Simulation summary

## P6_3/mmc Os(0001) deposited on Pm-3n W(111)
r²SCAN+rVV10 results
ideal work of separation (W_sep): 6.00 J m⁻²
smallest cross-interface atomic separation: 2.55 Å
junction contact potential: 1.15 eV

## Pt(001) on Si-terminated La2SiO5(010) (X1 oxyorthosilicate type)
r²SCAN+rVV10 results
remark: this method failed a lab check: a work of adhesion's change between two substrates
separation work: 1.07 J m⁻²
min(W_sep, 2γ_metal): 1.07 J m⁻²
Young contact angle θY: 125 degrees

## Pd(111) on CaO(110) (rock salt type)
r²SCAN+rVV10 results
remark: this method failed a lab check: a work of adhesion's change between two substrates
separation work: 1.78 J m⁻²
min(W_sep, 2γ_metal): 1.78 J m⁻²
Young contact angle θY: 93 degrees

## I4/m Ti5Te4(100) deposited on Cmcm MgTi2O5(001)
r²SCAN+rVV10 results
remark: this method failed a lab check: work of separation
ideal work of separation (W_sep): 0.828 J m⁻²

## Fm-3m BaS(100) on P42/mnm GeO2(100)
r²SCAN+rVV10 results
ideal work of separation (W_sep): 0.554 J m⁻²
smallest cross-interface atomic separation: 2.78 Å
interface dipole potential: -1.30 eV

## F-43m CuBr(110) deposited on P-4m2 AlInAs2(100) [zincblende (110)]
r²SCAN+rVV10 results
ideal work of adhesion: 0.95 J m⁻²
min. cross-interface atomic distance: 2.30 Å
interface dipole energy: -0.29 eV

## F-43m BeSe(110) deposited on R-3c Al2O3(01-12)
r²SCAN+rVV10 results
ideal work of separation (W_sep): 0.532 J m⁻²
smallest cross-interface atomic separation: 1.61 Å
interface dipole potential: 1.27 eV

## P4_2/mnm GeO2(110) deposited on I-42d CuAlSe2(101)
r²SCAN+rVV10 results
ideal work of separation (W_sep): 1.10 J m⁻²
smallest cross-interface atomic separation: 1.87 Å
interface dipole potential: 0.03 eV

## P4_132 Ta3Al2C(100) deposited on Pbca HfO2(010)
r²SCAN+rVV10 results
remark: this method failed a lab check: work of separation
ideal work of separation (W_sep): 2.58 J m⁻²

## R-3m Ba2NF(10-14) deposited on I-4 ZnIn2Se4(100)
r²SCAN+rVV10 results
ideal work of separation (W_sep): 0.919 J m⁻²
smallest cross-interface atomic separation: 1.84 Å
interface dipole potential: -2.76 eV

## Pm-3m Ti3AlC(110) deposited on R-3c Al2O3(0001)
r²SCAN+rVV10 results
remark: this method failed a lab check: work of separation
ideal work of separation (W_sep): 3.27 J m⁻²

## Sb(0001) on BAs(110) (zinc blende structure)
r²SCAN+rVV10 results
remark: this method failed its lab check
separation work: 0.34 J m⁻²
min(W_sep, 2γ_metal): 0.34 J m⁻²
Young contact angle θY: 83 degrees

## Pm-3m YMg(111) deposited on Fm-3m LaH2(111)
r²SCAN+rVV10 results
ideal work of separation (W_sep): 1.25 J m⁻²
smallest cross-interface atomic separation: 1.97 Å
junction contact potential: 1.01 eV

## P4/nmm LaOCl(001) deposited on P4/nmm LaOBr(001)
r²SCAN+rVV10 results
ideal work of separation (W_sep): 0.615 J m⁻²
smallest cross-interface atomic separation: 3.28 Å
interface dipole potential: -0.0466 eV

## P6_3/mmc Hf(10-11) deposited on I4/mcm Ta5Ge3(110)
r²SCAN+rVV10 results
ideal work of separation (W_sep): 4.06 J m⁻²
smallest cross-interface atomic separation: 2.68 Å
junction contact potential: -0.0903 eV

## R-3m RbNdO2(10-14) on Pm-3m LaAlO3(110), fit 2
r²SCAN+rVV10 results
ideal work of separation (W_sep): 0.922 J m⁻²
smallest cross-interface atomic separation: 2.34 Å
interface dipole potential: -2.36 eV

## C2/c Bi2Se3O10(100) deposited on Fm-3m GeTe(111)
r²SCAN+rVV10 results
ideal work of separation (W_sep): 0.249 J m⁻²
smallest cross-interface atomic separation: 2.71 Å
interface dipole potential: 0.263 eV

## I4_122 CdAs2(100) deposited on F-43m InP(111)A, fit 2
r²SCAN+rVV10 results
ideal work of separation (W_sep): 0.867 J m⁻²
smallest cross-interface atomic separation: 2.29 Å
interface dipole potential: -1.03 eV

## C2/c SrGeO3(10-1) deposited on C2/c SrSiO3(10-1)
r²SCAN+rVV10 results
ideal work of separation (W_sep): 1.68 J m⁻²
smallest cross-interface atomic separation: 2.46 Å
interface dipole potential: 0.149 eV

## R-3m Ti5Al2C3(0001) on P-3c1 Mg4Nb2O9(0001)
r²SCAN+rVV10 results
remark: this method failed a lab check: work of separation
ideal work of separation (W_sep): 3.06 J m⁻²

## Fm-3m Rh(111) on R-3c GaF3(01-12)
r²SCAN+rVV10 results
remark: this method failed a lab check: work of separation
ideal work of separation (W_sep): 0.56 J m⁻²

## P63/mmc Ru(0001) on Fm-3m Ni(111)
r²SCAN+rVV10 results
ideal work of separation (W_sep): 4.75 J m⁻²
smallest cross-interface atomic separation: 2.40 Å
junction contact potential: -0.05 eV

## Fm-3m CaF2(111) deposited on C2/m In2Si2O7(110)
r²SCAN+rVV10 results
ideal work of separation (W_sep): 1.04 J m⁻²
smallest cross-interface atomic separation: 2.15 Å
interface dipole potential: -0.76 eV

## Ia-3 Sc2O3(100) deposited on Cmcm InI(010)
r²SCAN+rVV10 results
ideal work of separation (W_sep): 1.12 J m⁻²
smallest cross-interface atomic separation: 2.17 Å
interface dipole potential: -1.89 eV